Simulation summary

r2SCAN+U gives SrV2F6 (space group P-31m) (at 300 K) a third- to second-order force ratio F_3/F_2 in percent at classical thermal displacements of 23, a percentage share of four-phonon interactions in the scattering of heat-conducting phonons of 11 and a percent of lattice heat conduction due to interband phonon tunneling of 8. r2SCAN+rVV10 gives Fm-3m LaSe(100) on P42/mnm Ti2N(110) a shortest interatomic distance across the interface of 2.54 Å. PBEsol predicts that ZrMoN (space group P4/nmm) has a modulus of rigidity (G) of 145 GPa and an elastic modulus of 368 GPa. r2SCAN predicts that IrPdGa2 (space group P4/mmm) has a real part of the dielectric constant at a wavelength of 633 nm of 4.0 and an ε_2 at 633 nm of 16. HSE06 predicts that Y12AuNb3O28 (space group P2) has a computed band gap with SOC of 2.96 eV, a volumetric mass density of 5.71 g/cc and a decomposition energy (negative if stable) of 29 meV atom⁻¹. r2SCAN gives Ti5Mn4Pt (space group P4/mmm) a magnetic moment per atom of 0.00 μB per atom. r2SCAN gives Zr5Ni2Rh (space group I4/mcm) a per-atom electron population of the occupied Zr(4d) states of 3.1, a centre of gravity of the occupied Zr 4d states with respect to the Fermi energy of -1.94 eV, a per-atom electron population of the occupied Ni(3d) states of 8.8, a centre of gravity of the occupied Ni 3d states with respect to the Fermi energy of -2.35 eV, a per-atom electron population of the occupied Rh(4d) states of 8.2 and a centre of gravity of the occupied Rh 4d states with respect to the Fermi energy of -3.28 eV. r2SCAN+U gives Co4InO8 (space group Cm) a magnetization of 0.085 T. HSE06 gives Se-site Br in BaCuSeF (space group P4/nmm) an ε(+1/-1) − E_v of 2.10 eV and an E_c − ε(+1/-1) of 0.45 eV. LDA predicts that InVSe2 (space group P-6m2) (+0.75% shear strain between [0001] and [1-100]) has a mean density of states in a window of roughly ±0.2 eV centred on E_F of 0.559 states/eV per atom and a Fermi velocity averaged over the Fermi surface of 3.501 10⁵ m/s. r2SCAN gives SrRuZnP (space group P4/nmm) a plasma energy ħω_p of 4.25 eV, an RMS Fermi velocity of 5.60 ×10⁵ m/s, a resistivity–mean free path product (ρλ) of 17.4 ×10⁻¹⁶ Ω m², a min. plasma freq. of 1.53 eV, a largest principal value of ω_p of 5.10 eV and a ρλ product along the best axis of 12.3 ×10⁻¹⁶ Ω m². r2SCAN predicts that NiCoSn4 (space group I422) has a computed electronic band gap of 0.00 eV.